{"compound": "NpHoK₂O₆", "space_group": "No. 225", "method": "DFT (r2SCAN)", "remark": "4f levels left out", "E_hull [meV/atom]": 10, "D_calc [g/cm^3]": 6.25}